* TiAl(110) on AgCl(100): r2SCAN+rVV10 shortest distance across the interface 2.44 angstrom, dipole-induced potential shift at the interface 0.50 eV